TaNb2AsBi2 (space group Imm2) / PET-OMAD-S (machine-learned potential) / softest optical mode frequency at q = 0 (negative if unstable): 29.58 cm⁻¹